DFT results

We ran r2SCAN on Sc₃Sn (space group P6₃/mmc, hexagonal) and found that its unit cell volume (Z = 2) is 182.4 Å³.
When AuCuGe₂Sr (space group I-4m2, tetragonal) is calculated with rMS-RPBEl, the cell volume V is 201.6 Å³ and the number of atoms in the cell is 10.
When InGa3As4 (space group Amm2) is calculated with PET-OMAD-S+D3(BJ) (machine-learned potential), the cell volume is 373.4 Å³ and the number of formula units Z is 2.
When α-dipotassium ditelluride is calculated with optB88-vdW, the unit cell volume (12 atoms) is 515.9 Å³ and the volume per atom is 42.99 Å³.
We ran r2SCAN on BaHMgP (space group P3m1, trigonal) and found that its unit-cell volume is 85.13 Å³ and its number of formula units Z is 1.
When titanium aluminide (space group Pmma, orthorhombic) is calculated with r2SCAN+D3(BJ)-ATM, the cell volume V (8 atoms) is 128.3 Å³.
We ran r2SCAN on CoNi₅ (space group C2/m, monoclinic) and found that its unit cell volume is 126.5 Å³, its number of formula units Z is 2 and its volume per atom is 10.54 Å³.
We ran HSE06 on ordered Ga₀.₅Al₁.₅O₃ (space group P-1, triclinic) and found that its unit cell volume is 191.8 Å³ and its number of atoms in the cell is 20.
We ran r2SCAN on FNbO₇Ta₂ (space group Cm, monoclinic) and found that its unit cell volume is 316.1 Å³ and its number of atoms in the cell is 22.
We ran SOGGA on MoMn3Te4 (space group P-43m) (remark: doubtful) and found that its conventional cell volume (8 atoms) is 191.8 Å³.
When Hf₄S₇Se (space group P3m1, trigonal) is calculated with PBE+D3(BJ), the volume of the unit cell is 262.3 Å³ and the number of formula units Z is 1.
When Al₂GaN₄Sc (space group Pmm2, orthorhombic) is calculated with PBEsol, the unit-cell volume is 92.64 Å³ and the number of formula units Z is 1.
When Br₈Fe₂V (space group C2/m, monoclinic) is calculated with r2SCAN+U+rVV10, the cell volume is 647.2 Å³ and the number of atoms in the cell is 22.
When La2PdNiSn2 (space group P-6m2) is calculated with PET-OMat-S (machine-learned potential) (remark: doubtful: it relaxed to a cell whose proportions differ from the given one's by over 8%), the unit cell volume is 149.9 Å³, the number of atoms in the cell is 6 and the volume per atom is 24.98 Å³.
We ran HSE06 on YbVO4 (space group I41/amd) and found that its unit-cell volume is 303.6 Å³ and its number of atoms in the cell is 24.
When hexagonal lithium zinc antimonide is calculated with r2SCAN+rVV10, the unit cell volume (6 atoms) is 120.0 Å³ and the volume per atom is 20.00 Å³.
When Bi₂GeTe₄ (space group R-3m, rhombohedral) is calculated with r2SCAN+rVV10, the conventional cell volume (hexagonal axes) is 682.5 Å³ and the number of formula units Z is 3.
We ran r2SCAN+rVV10 on Bi₂F₈O₄Pb₅ (space group I4/mmm, tetragonal) and found that its volume of the conventional unit cell is 641.8 Å³ and its number of atoms in the cell is 38.
When Mn3Fe5 (space group R32) is calculated with PBEsol, the conventional cell volume (hexagonal axes) is 250.0 Å³, the number of formula units Z is 3 and the volume per atom is 10.42 Å³.
When BiCaSr (space group P4/nmm, tetragonal) is calculated with r2SCAN+rVV10, the conventional cell volume is 212.5 Å³ and the number of formula units Z is 2.
We ran MACE-MPA-0 (machine-learned potential) on Hf₂N₄VZr (space group P3m1, trigonal) and found that its conventional cell volume is 88.85 Å³ and its number of atoms in the cell is 8.
When C₂MgMnN₄ (space group R-3m, rhombohedral) is calculated with r2SCAN, the volume of the conventional unit cell (hexagonal axes, 24 atoms) is 267.1 Å³ and the volume per atom is 11.13 Å³.
When La2BiInO6 (space group P-6m2) is calculated with PBE, the volume of the conventional unit cell is 171.0 Å³ and the number of atoms in the cell is 10.
We ran PBE on BC₂Pd₂ (space group I4/mmm, tetragonal) and found that its cell volume (Z = 2) is 116.0 Å³ and its volume per atom is 11.60 Å³.